Simulation summary

monoclinic La2SiO4 [P21/c, No. 14]
functional: DFT (r2SCAN)
volume of the unit cell (28 atoms): 478.0 Å³

Ta4NbAs2P3 [P63/mmc]
functional: DFT (r2SCAN)
volume of the unit cell (20 atoms): 328.8 Å³

Ba3Li3CdAu4 [Cm]
functional: PET-MAD-S 1.6 (machine-learned potential)
volume of the unit cell: 569.2 Å³
number of atoms in the cell: 22
volume per atom: 25.87 Å³

trigonal PbMg2Cl6 [P-31m, No. 162]
functional: hybrid DFT (HSE06)
volume of the unit cell: 228.5 Å³
number of atoms in the cell: 9